compound  symmetry  system  theory  computed surface band gap [eV]
CuNbO3  C2/m, no. 12  (001) facet, terminated by half a layer of Cu over O  r2SCAN  1.23
Ti2O(PO4)2  P-1, no. 2  (101) facet, terminated by O over O, P, 2 O, OP and 2 O  r2SCAN  2.03
InF3 (indium trifluoride)  R-3c, no. 167  (01-12) facet, terminated by half a layer of F over F and In  r2SCAN  3.31